With r²SCAN+rVV10, we obtain for Ga1 Mn1 Si1 [I4/mmm] a cell volume of 157.3 Å³ and a number of formula units Z of 4. With DFT-HSE06, we obtain for Al1 Co3 Ir1 Ti3 [C2221] a volume of the unit cell of 436.7 Å³, a number of formula units Z of 4 and a volume per atom of 13.65 Å³.